First-principles data

Formula & Space group & Functional & Remark & Result \\
\hline
intermetallic Tm$_{2}$Cd$_{6}$Zn & P6/mmm & DFT (r2SCAN) & 4f moments left out & magnetic moment 0.00 μB/formula unit \\
Sr3FeRuO7 & I4mm & r2SCAN+U & - & total spin moment per formula unit 0.00 μB \\
intermetallic KCdBi & P4/nmm & r2SCAN+rVV10 & - & total spin moment 0.00 μB per formula unit \\
Zr3In & Pm-3n & DFT (r2SCAN) & - & total magnetic moment 0.00 μB per formula unit \\
thallium copper telluride (TlCu$_{3}$Te$_{3}$) & Immm & r2SCAN+rVV10 & - & total spin moment 0.00 μB per formula unit \\
intermetallic Pd$_{3}$PtGa$_{2}$Al$_{3}$ & R3m & DFT (r2SCAN) & - & magnetic moment 0.00 μB per formula unit \\
chromium cadmium telluride (CrCdTe$_{2}$) & R3m & DFT (PBEsol) & another spin order may be lower & total spin moment 4.0 μB per formula unit \\
intermetallic La$_{2}$Ru$_{3}$Fe & R$\bar{3}$m & DFT (r2SCAN) & - & magnetic moment per formula unit 4.02 μB \\
lead arsenide (Pb$_{3}$As$_{2}$) & R$\bar{3}$m & r2SCAN+rVV10 & - & magnetic moment per formula unit 0.00 μB \\
Gd2C6P & P-3m1 & DFT (r2SCAN) & - & total magnetic moment per formula unit 0.00 μB \\
lanthanum vanadium chromium oxide (La$_{2}$VCrO$_{6}$) & P4/mmm & DFT (PBE) & another spin order may be lower & magnetic moment per formula unit 4.85 μB \\
intermetallic Cs$_{3}$NaPb$_{4}$ & Pmmn & DFT (r2SCAN) & - & total spin moment 0.00 μB per formula unit \\
intermetallic RuFe$_{2}$Ni & P4/mmm & RPBE & another spin order may be lower & net magnetic moment 5.27 μB/formula unit \\
barium lanthanum titanium oxide (Ba$_{9}$La$_{2}$Ti$_{12}$O$_{36}$) & P3m1 & DFT (r2SCAN) & - & total magnetic moment 0.00 μB/formula unit \\
thallium aluminum fluoride (Tl$_{3}$Al$_{2}$F$_{9}$) & P$\bar{3}$m1 & DFT (r2SCAN) & - & magnetic moment 0.00 μB per formula unit \\
Li2PdTe & P63/mmc & r2SCAN+rVV10 & - & magnetic moment per formula unit 0.00 μB \\
zirconium iridium boride (ZrIr$_{3}$B$_{2}$) & P6/mmm & DFT (r2SCAN) & - & magnetic moment 0.00 μB per formula unit \\
SrAuAl2Si & I4mm & DFT (r2SCAN) & - & total spin moment 0.00 μB/formula unit \\
C14 Laves phase Na2Ba & P63/mmc & DFT (r2SCAN) & - & magnetic moment 0.00 μB per formula unit \\
gadolinium tungsten oxide (Gd$_{2}$W$_{2}$O$_{9}$) & Cmcm & DFT (r2SCAN) & - & total magnetic moment 0.00 μB/formula unit \\
Ca2CeAgS4 & P2/m & DFT (r2SCAN) & another spin order may be lower & magnetic moment 1.00 μB per formula unit \\
cobalt aluminum oxide (CoAlO$_{3}$) & R$\bar{3}$ & DFT (r2SCAN) & - & total magnetic moment per formula unit 0.00 μ_B \\
intermetallic Sm$_{2}$TcAl$_{3}$ & P6$_{3}$/mmc & DFT (r2SCAN) & 4f moments left out & net moment 0.00 μB/formula unit \\
tantalum iron arsenide (TaFeAs) & P$\bar{6}$2m & DFT (PBEsol) & - & magnetic moment per formula unit 0.48 μB \\